Computed values

RuLi₂Ge (F-43m) | GGA-PBEsol | net moment 0.00 μB/formula unit
H₄FeO₂Br₂ (C2/m) | r²SCAN (remark: other calculations of this phase find no net moment) | net moment 4.00 μB/formula unit